First-principles data

With an optimally tuned hybrid (PBE-based), we obtain for SrHg(CO3)2 (P21/c) a tuned fraction of short-range exact exchange of 34.2 % and a Wannier function spread (tuning orbital) of 1.79 Å².

Calculations on Na3Cu3P2 (R-3m) with an optimally tuned hybrid (PBE-based) yield a tuned fraction of short-range exact exchange of 21.2 % and a Wannier function spread (tuning orbital) of 3.22 Å².

With an optimally tuned hybrid (PBE-based), we obtain for HgWO4 (P2/c, No. 13) a tuned fraction of short-range exact exchange of 20.5 % and a Wannier function spread (tuning orbital) of 1.09 Å².

With an optimally tuned hybrid (PBE-based), we obtain for cubic CsPbI3 a tuned fraction of short-range exact exchange of 44.7 % and a Wannier function spread (tuning orbital) of 2.52 Å².

With an optimally tuned hybrid (PBE-based), we obtain for NaMoO3F (P21/m, No. 11) a tuned fraction of short-range exact exchange of 22.0 % and a Wannier function spread (tuning orbital) of 1.05 Å².

With an optimally tuned hybrid (PBE-based), we obtain for HgAl2Se4 (Fd-3m, No. 227) a tuned fraction of short-range exact exchange of 32.4 % and a Wannier function spread (tuning orbital) of 2.40 Å².

Calculations on ordered CsI0.25Cl0.75 (Im-3m, No. 229) with an optimally tuned hybrid (PBE-based) yield a tuned fraction of short-range exact exchange of 48.9 % and a Wannier function spread (tuning orbital) of 3.37 Å².

Calculations on RbSc(SO4)2 (P-3c1) with an optimally tuned hybrid (PBE-based) yield a tuned fraction of short-range exact exchange of 42.7 % and a Wannier function spread (tuning orbital) of 3.09 Å².

Calculations on SrZnAsF (P4/nmm, No. 129) with an optimally tuned hybrid (PBE-based) yield a tuned fraction of short-range exact exchange of 25.7 % and a Wannier function spread (tuning orbital) of 2.98 Å².